r2SCAN run on tetragonal Nb₅S₄ (No. 87) finished: work of adhesion to Al(001) by r2SCAN = 1.14 J/m², energy of the interface with Al(001) by r2SCAN = 0.84 J/m², wetting ratio with Al(001) by r2SCAN = 0.53